At the r²SCAN level, Ag2 Na1 Rb1 Se2 (No. 164) shows a cell volume V of 153.3 Å³ and a number of formula units Z of 1.
According to HSE06, Au2InAlS2Se2 (P1) has a cell volume V of 200.5 Å³ and a number of formula units Z of 1.
At the GGA-PBEsol level, KBrF6 (R-3) shows a cell volume V (hexagonal axes, Z = 3) of 363.2 Å³.
At the GGA-PBEsol level, Al1 In5 N6 (No. 156) shows a cell volume V (Z = 1) of 175.6 Å³ and a volume per atom of 14.63 Å³.
According to r2SCAN+D3(BJ), Li2 O3 Pt1 (No. 12) has a cell volume V (Z = 4) of 218.3 Å³.
According to LDA, YSi2NbO8 (I-4m2) has a cell volume V (Z = 2) of 257.8 Å³.
At the r²SCAN level, Ag1 Sn1 Zn1 Zr1 (No. 47) shows a cell volume V (Z = 1) of 76.30 Å³ and a volume per atom of 19.07 Å³.
At the B3LYP level, Tl6SeI4 (P4/mnc) (remark: it relaxed far from the starting structure) shows a cell volume V of 1047 Å³ and a number of formula units Z of 2.
At the vdW-DF3-opt1 level, C2 K1 N2 Na1 (No. 15) shows a cell volume V of 434.3 Å³ and a number of formula units Z of 4.
At the r2SCAN+rVV10 level, Co1 In5 Lu1 (No. 123) shows a cell volume V of 148.1 Å³ and a number of atoms in the cell of 7.
At the GGA-PBEsol level, Mg1 S4 Se1 Zn4 (No. 160) shows a cell volume V (hexagonal axes) of 612.9 Å³ and a number of formula units Z of 3.
According to r²SCAN, B8 Hg9 Pr4 Rh12 Ru3 (No. 12) has a cell volume V (Z = 2) of 1207 Å³.